Crystal  Symmetry  Functional  Remark  Result
Ge3STe2  I4/mmm, tetragonal  r2SCAN  -  unit cell volume 293.3 Å³; number of atoms in the cell 12; volume per atom 24.44 Å³
PdHgTl2  P42/mnm, tetragonal  r2SCAN  -  cell volume V (16 atoms) 403.8 Å³
Ni3Au  P63/mmc  HSEsol  doubtful  unit-cell volume (8 atoms) 102.5 Å³; volume per atom 12.81 Å³
aragonite-type BaCO3  -  r2SCAN  -  conventional cell volume 309.6 Å³; number of formula units Z 4; volume per atom 15.48 Å³